Simulation summary

La$_{2}$NiSi$_{3}$ [Fmmm]; r2SCAN; C$_{44}$ 59.2 GPa; C$_{55}$ 69.1 GPa; C$_{66}$ 61.8 GPa
MgInAlO4 [P4122]; r2SCAN (remark: signs depend on the cell's orientation); e$_{14}$ component of the piezoelectric stress tensor -0.01 C m⁻²